| Compound | Symmetry | Theory | Unit cell volume [Å³] | Number of formula units Z |
|---|---|---|---|---|
| Ag1 Zn5 | P4/mmm, No. 123 | PET-OMAD-S (machine-learned potential) | 86.54 | 1 |